Calculations on LiGaHfCl6 in P-31c with r2SCAN+rVV10 yield an electron effective mass in the ab plane of 1.4 m0 and an electron effective mass along c of 0.91 m0.
With r2SCAN+rVV10, we obtain for orthorhombic WTe2 an average atomic basin volume of tungsten from Bader analysis of 16.0 Å^3 and an average atomic basin volume of tellurium from Bader analysis of 31.5 Å^3.
Calculations on CaRuO4 in P-1 with r2SCAN yield a θCW of -81 K.
Calculations on C16H24Mn2N2O10 in P-1 with r2SCAN+rVV10 yield a mean vibrational wavenumber of the N sublattice of 791 cm⁻¹, a mean vibrational wavenumber of the H sublattice of 1660 cm⁻¹, a mean vibrational wavenumber of the Mn sublattice of 200 cm⁻¹, a mean vibrational wavenumber of the C sublattice of 863 cm⁻¹ and a mean vibrational wavenumber of the O sublattice of 491 cm⁻¹.
Calculations on chalcopyrite BeSnP2 with r2SCAN yield a sum of the 0 K compliance matrix elements S11 and S12 of 6.93 1/TPa, a 0 K compliance matrix element S13 of -2.65 1/TPa and a 0 K compliance matrix element S33 of 9.69 1/TPa.
With HLE17, we obtain for BiGaSO6 in P312 a direction-averaged hole mass mh (harmonic mean) of 0.726 m0.
Calculations on Hf5C4Se in R-3m with SevenNet-0 (machine-learned potential) yield a V/N of 13.8 Å³/atom.
With r2SCAN, we obtain for Nb4Mo in I4/m a V/N of 17.5 Å³/atom.